{"compound": "monoclinic Li₂LaScTe₄", "space_group": "P2/m", "method": "PBEsol", "calculated smallest direct gap [eV]": 0.704}
{"compound": "rhombohedral alumina", "space_group": "R3m", "method": "HSE06", "calculated smallest direct gap [eV]": 6.060, "expt.": "Al2O3 (α (sapphire), R-3c): band gap = 8.8 eV"}